First-principles data

SevenNet-l3i5 (machine-learned potential) predicts that TiBa6O8 in Fm-3m, no. 225 has an incompressibility of 72 GPa.
r²SCAN+U gives MnCoP4O12 in C2/c, no. 15 an incompressibility of 62 GPa.